We ran DFT (r2SCAN) on ZnLa2TiO6 (R-3) and found that its conventional cell volume (hexagonal axes) is 369.3 Å³ and its number of atoms in the cell is 30.